We ran r²SCAN on Zr$_{5}$AlSb$_{3}$ (P6$_{3}$/mcm) and found that its mean Bader basin volume (Zr) is 16.8 Å³, its mean Bader basin volume (Al) is 19.4 Å³ and its mean Bader basin volume (Sb) is 29.2 Å³.
We ran r²SCAN on Ca5In4Al (P4/mmm) and found that its interband ε2 (3 eV) is 8.2 and its interband ε2 (5 eV) is 5.2.
We ran LDA on Si$_{3}$C (P6$_{3}$mc) and found that its density of states within about 0.2 eV of the Fermi level is 0.185 states/eV per atom.
We ran r²SCAN+rVV10 on KInBr$_{3}$ (P$\bar{3}$) and found that its distance to the next valence band is 0.03 eV.
We ran r²SCAN + SOC on holes in CdAl4As4S (R3m) and found that its highest power factor over relaxation time (300 K) is 3.7 ×10¹⁰ W/(m K² s) and its highest power factor over relaxation time (900 K) is 30 ×10¹⁰ W/(m K² s).
We ran HSE06 on the (11-20) surface of FeCo3Pd2 (P-3m1) (7.8 Å film) and found that its work function is 4.37 eV.
When G-lanthanum disilicate is calculated with r²SCAN, the electrons per atom (filled shells, O 2p) is 5.0 and the band centre from the valence band top (filled shells, O 2p) is -1.90 eV.
We ran r²SCAN on Mn$_{2}$FePb$_{3}$ (Cmmm) and found that its density is 9.80 g/cm³, its energy above competing phases is 171 meV/atom, its cohesive energy is 3.09 eV/atom and its states at Fermi level is 0.42 per eV per atom.
When interstitial H in defect chalcopyrite zinc gallium telluride is calculated with r²SCAN+rVV10 with HSE06 band edges, the transition level above valence band (+1/-1) is 1.00 eV and the transition level below conduction band (+1/-1) is 0.80 eV.
We ran r²SCAN+U on NaLiMn(CO$_{3}$)(PO$_{4}$) (P2$_{1}$) and found that its mean Bader charge (Na) is 0.90 e, its mean Bader charge (Li) is 0.92 e, its mean Bader charge (Mn) is 1.89 e, its mean Bader charge (C) is 2.39 e, its mean Bader charge (P) is 3.88 e and its mean Bader charge (O) is -1.43 e.
We ran r²SCAN on LaYCo$_{4}$P$_{4}$ (P4/mmm) and found that its site moments (Co) is 0.83 μB.
We ran r²SCAN on Ti5FeRh4 (P4/mmm) and found that its mean spins within spheres (Fe) is 1.72 μB.
We ran r²SCAN on cubic iron disulfide and found that its distance to the next valence band is 0.00 eV.
When Y$_{4}$CuTe$_{3}$ (Cmmm) is calculated with r²SCAN+rVV10, the electrons per atom (filled shells, Te 5p) is 4.5 and the band centre from the Fermi level (filled shells, Te 5p) is -4.04 eV.
When monoclinic neodymium dititanate (P2$_{1}$) is calculated with r²SCAN, the formation energy is -3.60 eV/atom.
We ran DD-r²SCANH on SbNO (Cc) and found that its calculated band gap is 3.60 eV.
When HfTi$_{3}$Ni$_{4}$Si$_{4}$ (P$\bar{4}$3m) is calculated with PBEsol, the bulk modulus is 169 GPa.
When CoCr(PO$_{4}$)$_{2}$ (P2$_{1}$/m) is calculated with r²SCAN+U, the magnetisation is 0.089 T.
We ran HSE06 on BPH$_{4}$ (P3$_{1}$) and found that its calculated band gap is 6.49 eV.
When a ZnIn$_{2}$Se$_{4}$ (100)/MgAl$_{2}$O$_{4}$ (100) stack is calculated with r²SCAN+rVV10, the shortest distance across is 1.89 Å.
We ran CAM-B3LYP on Cs$_{2}$AgVS$_{4}$ (Fddd) (cell and ions relaxed in r2SCAN+rVV10) and found that its calculated least direct gap is 5.43 eV.
We ran r²SCAN on InGa3O6 (Cm) (at 600 K) and found that its frequency below which heat is carried (50%) is 75 cm-1 and its frequency below which heat is carried (90%) is 258 cm-1.
We ran r²SCAN on La2Pt5Zn3 (Ibam) and found that its colour CIELAB (L*) is 78, its colour CIELAB (a*) is -1, its colour CIELAB (b*) is 1 and its colour CIELAB (C*) is 1.
We ran r²SCAN on MgZn$_{2}$O$_{3}$ (Immm) and found that its elastic constant (C11) is 321 GPa, its elastic constant (C12) is 137 GPa, its elastic constant (C13) is 92.2 GPa, its elastic constant (C22) is 274 GPa, its elastic constant (C23) is 140 GPa and its elastic constant (C33) is 319 GPa.
We ran HSE06 on VIr$_{3}$ (I4/mmm) and found that its density of states within about 0.2 eV of the Fermi level is 0.480 states/eV per atom, its mean Fermi velocity is 5.085 10⁵ m/s, its shear modulus (Hill average) is 219.5 GPa, its Young's modulus (Hill average) is 548.0 GPa, its elastic constant C11 is 558.0 GPa and its elastic constant C12 is 295.3 GPa.
When ScV3O9 (C2/c) is calculated with r²SCAN shifted to the HSE06 gap, the refractive index at 589 nm (along b) is 2.02, the refractive index at 589 nm (at 20° from c) is 2.04 and the refractive index at 589 nm (at 56° from a) is 2.05.
We ran r²SCAN on NbCr (Pm$\bar{3}$m) and found that its interband ε2 (0.5 eV) is 12, its interband ε2 (0.75 eV) is 5.0, its interband ε2 (1 eV) is 8.0, its interband ε2 (1.25 eV) is 13, its interband ε2 (1.5 eV) is 18 and its interband ε2 (2 eV) is 31.
We ran HSE06 + SOC on the interface of GaSb with In$_{x}$Al$_{1-x}$As (x = 0.875), coherently strained to (001)-oriented GaSb and found that its electron barrier from the first layer into the second is -0.729 eV, its hole barrier from the first layer into the second is 0.588 eV, its calculated first layer's gap is 0.589 eV and its calculated second layer's gap is 0.448 eV.
We ran HSE06 on NaRa$_{4}$B$_{3}$N$_{6}$ (Im$\bar{3}$m) and found that its bulk modulus in HSE06 is 62 GPa, its shear modulus in HSE06 is 28 GPa and its Young's modulus in HSE06 is 74 GPa.
We ran HSE06 + SOC on Ag$_{2}$HgGeTe$_{2}$Se$_{2}$ (C2) and found that its undoped Seebeck coefficient (best conducting, 300 K) is -292 μV/K, its undoped Seebeck coefficient (best conducting, 600 K) is -200 μV/K, its undoped Seebeck coefficient (best conducting, 900 K) is -146 μV/K, its undoped Seebeck coefficient (second, 300 K) is -501 μV/K, its undoped Seebeck coefficient (second, 600 K) is -264 μV/K and its undoped Seebeck coefficient (second, 900 K) is -181 μV/K.
When Hf$_{2}$TiNi$_{4}$Sb$_{4}$ (I$\bar{4}$2m) is calculated with r²SCAN, the largest shear thickness coupling k2 is 0.1 %, the largest clamped film e31f is 0.15 C/m² and the largest harvesting figure is 0.11 GPa.
When CrFeB2 (Pmc21) is calculated with r²SCAN + SOC, the spin magnetisation is 1.25 T.